First-principles data

r2SCAN+D3 gives orthorhombic ruthenium sesquisilicide a unit cell volume (40 atoms) of 541.6 Å³ and a volume per atom of 13.54 Å³.
r²SCAN gives B1 In1 P1 Sb1 (space group Pmm2, #25) a unit cell volume (8 atoms) of 172.2 Å³.
r2SCAN+rVV10 gives Ag1 Au2 P5 Ti1 (space group C2/m, #12) a unit cell volume (36 atoms) of 615.6 Å³ and a volume per atom of 17.10 Å³.
PET-MAD-S 1.6 (machine-learned potential) predicts that C1 N1 Ta1 V1 (space group P-3m1, #164) has a unit cell volume (Z = 2) of 80.61 Å³.
PET-MAD-S 1.6 (machine-learned potential) gives sodium aluminum molybdate (space group P2, #3) a unit cell volume (12 atoms) of 130.2 Å³ and a volume per atom of 10.85 Å³.
r²SCAN gives Ag6SbAsO8 (space group P23) a unit cell volume of 239.8 Å³, a number of atoms in the cell of 16 and a volume per atom of 14.99 Å³.
PET-OMat-S (machine-learned potential) predicts that LuPd3B (space group Pm-3m) has a unit cell volume of 78.22 Å³ and a number of atoms in the cell of 5.
PET-MAD-S 1.6 (machine-learned potential) predicts that Au1 Ca4 Pd2 (space group R-3m, #166) has a unit cell volume (hexagonal axes) of 533.0 Å³, a number of atoms in the cell of 21 and a volume per atom of 25.38 Å³.
TM gives Cs1 K1 Li2 Te2 (space group P-3m1, #164) a unit cell volume of 193.8 Å³ and a number of formula units Z of 1.
r²SCAN gives Al3 Cu2 Ga3 S9 Te1 (space group P1, #1) a unit cell volume (18 atoms) of 379.3 Å³.
optB88-vdW gives Hf2 N1 Zr1 (space group Cmmm, #65) a unit cell volume of 141.2 Å³ and a number of formula units Z of 2.
GGA-PBEsol predicts that Ga1 La1 Ni1 Pt1 (space group R3m, #160) has a unit cell volume (hexagonal axes) of 230.1 Å³, a number of atoms in the cell of 12 and a volume per atom of 19.18 Å³.